r2SCAN meta-GGA predicts that InRe3N6 (P-62m) has a net moment per formula unit of 0.00 μB.
DFT (PBEsol) gives L10-ordered MnGa (remark: other calculations of this phase find no net moment) a net moment of 2.52 μB/formula unit.